Crystal, Symmetry, System, Functional, Remark, Seebeck coefficient α for a doping density of 1e+18/cm³ at 900 K [μV K⁻¹], Seebeck coefficient α for a doping density of 1e+19/cm³ at 900 K [μV K⁻¹], Seebeck coefficient α for a doping density of 1e+20/cm³ at 900 K [μV K⁻¹], Seebeck coefficient α for a doping density of 1e+21/cm³ at 900 K [μV K⁻¹]
NbSeCl3, P2/c, conduction-band electrons, r²SCAN with spin–orbit coupling, "The undoped crystal's own electrons and holes change the coefficient by 10 μV/K or more up to 10¹⁹ per cm³ at 900 K, and the second set's often at heavier doping and lower temperature too. Those values hang on the gap, and on giving electrons and holes the same relaxation time. r2SCAN usually makes a gap too narrow. HSE06 gives these bands a gap of 1.81 eV", -374, -518, -330, -136
Ge(SO3)2, P21/c, conduction-band electrons, r²SCAN with spin–orbit coupling, -, -581, -384, -195, -60
ordered Ba2SiTe2.5Se1.5, P1, hole transport, HSE06 with spin–orbit coupling, -, 616, 419, 230, 77
Ba4Zr3TiO12, P4/mmm, holes, r²SCAN with spin–orbit coupling, -, 849, 650, 452, 255
WMo2S6, P3m1, holes, r²SCAN with spin–orbit coupling, "The undoped crystal's own electrons and holes change the coefficient by 10 μV/K or more up to 10¹⁸ per cm³ at 900 K, and the second set's often at heavier doping and lower temperature too. Those values hang on the gap, and on giving electrons and holes the same relaxation time. r2SCAN usually makes a gap too narrow. HSE06 gives these bands a gap of 1.45 eV", 514, 410, 223, 83
Cs4PbCl6, R-3c, conduction-band electrons, HSE06 with spin–orbit coupling, "The electrons are so heavy that they may hop rather than move in bands, which the calculation assumes", -725, -526, -327, -113
Y2CuInS4, Cmcm, conduction-band electrons, r²SCAN with spin–orbit coupling, "The undoped crystal's own electrons and holes change the coefficient by 10 μV/K or more up to 10¹⁸ per cm³ at 900 K, and the second set's often at heavier doping and lower temperature too. Those values hang on the gap, and on giving electrons and holes the same relaxation time. r2SCAN usually makes a gap too narrow. HSE06 gives these bands a gap of 1.35 eV", -440, -443, -252, -76